Calculated properties

La2Mn2C3 [C2/m] was studied in r2SCAN + SOC, where its orbital magnetic moment of manganese with spins along [401] equals -0.001 μ_B.

Within DFT-r2SCAN, LaCu2Sn2 [P4/nmm] is found to have a lightness in the CIE L*a*b* color space of 77, a redness (a*) of 0.00, a CIE 1976 b* coordinate of 1 and a CIELAB chroma of 1.